Computed values

In3Ta2S4 [R-3m] by vdW-DF3-opt2 -> net magnetic moment 0.00 μB/formula unit
Na3MoRh2As3 [P21/m] by DFT-PBEsol -> total magnetic moment 0.00 μB/formula unit
orthorhombic W2VTaS8 [Imm2, orthorhombic] by DFT (r2SCAN) (remark: another spin order may be lower) -> total magnetic moment 1.87 μB per formula unit
Li2CoI4 [I-42m] by r2SCAN+U+rVV10 -> magnetic moment 0.00 μB/formula unit
tetragonal YPd4P2 [P42/mnm, tetragonal] by DFT (r2SCAN) -> net moment 0.00 μB/formula unit
Yb2GdIn3 [P-3m1] by DFT-PBEsol (remark: another spin order may be lower) -> magnetic moment 7.24 μB per formula unit
ZrNb2O5 [R-3] by r2SCAN+rVV10 (remark: the magnetic order is undecided) -> total spin moment 0.20 μB/formula unit
tetragonal NaBiCu23As7S32 [P-42m, tetragonal] by HSEsol -> net moment 0.00 μB/formula unit